DFT results

According to MACE-MPA-0 (machine-learned potential), alpha-Ta2C in P-3m1 has a cell volume V of 41.46 Å³ and a number of formula units Z of 1.

At the MACE-MPA-0 (machine-learned potential) level, Bi2TlCsO4 in C2 shows a cell volume V (16 atoms) of 425.2 Å³.

According to r²SCAN+rVV10, C18H6S3 in P21 has a cell volume V (Z = 2) of 594.5 Å³.

At the SevenNet-l3i5 (machine-learned potential) level, rhombohedral double perovskite TaBiBa2O6 shows a cell volume V (hexagonal axes) of 487.2 Å³, a number of formula units Z of 3 and a volume per atom of 16.24 Å³.

According to BEEF-vdW, Cd3BeTeSe3 in R3m has a cell volume V (hexagonal axes, Z = 3) of 677.7 Å³ and a volume per atom of 28.24 Å³.

According to SevenNet-l3i5 (machine-learned potential), In3AlO6 in R3 has a cell volume V (hexagonal axes) of 358.6 Å³, a number of formula units Z of 3 and a volume per atom of 11.95 Å³.

According to PBEsol, SnSiGe2 in P-4m2 has a cell volume V (4 atoms) of 98.50 Å³.

According to LDA, HgSnAs2 in I-42d has a cell volume V (16 atoms) of 437.2 Å³.